Computed values

At the HSE06 hybrid DFT level, an In substitutional on Ga (In(Ga)) in La2Ni2Ga (C2/c, #15) (1 in every 6 substituted) shows a ΔE_sub of 0.30 eV.